{"formula": "Ti2Mo2S3Te5", "sg": "P3m1, #156", "xc": "HSE12s+SOC", "calculated band-gap energy [eV]": 0.00}
{"formula": "ZrSc2O", "sg": "P63/mmc, #194", "xc": "HSE06", "DOS near EF (about ±0.2 eV) [states/eV per atom]": 0.610}